- LaBr2F (P63/mmc): r²SCAN+D3 unit cell volume (Z = 2) 216.2 Å³
- CrCu7 (Fm-3m): r2SCAN volume of the conventional unit cell (Z = 4) 382.7 Å³
- B2NAs (R3m): GFN1-xTB (tight binding) cell volume V (hexagonal axes, Z = 3) 116.7 Å³, volume per atom 9.726 Å³
- BaVAsO6 (P312): PBEsol unit cell volume (Z = 1) 122.5 Å³
- Al12O17 (P63/mmc): HSE06 unit-cell volume (Z = 2) 615.4 Å³
- SiGe5N8 (Pm): r2SCAN unit-cell volume (14 atoms) 168.2 Å³, volume per atom 12.02 Å³
- SrCaSnO4 (Cmcm): r2SCAN unit cell volume (28 atoms) 402.1 Å³
- BaSrMgTeO6 (F-43m): PBE unit cell volume 537.5 Å³, number of atoms in the cell 40
- Li2MnIn (Fm-3m): r2SCAN conventional cell volume 266.4 Å³, number of formula units Z 4
- Zr5Pb3Sn (P63/mcm): r2SCAN volume of the unit cell (18 atoms) 415.1 Å³, volume per atom 23.06 Å³
- RuRhGa2 (Fm-3m): r2SCAN unit cell volume 215.0 Å³, number of atoms in the cell 16
- LaAuSbH (P3m1): HSE06 unit cell volume 83.39 Å³, number of atoms in the cell 4, volume per atom 20.85 Å³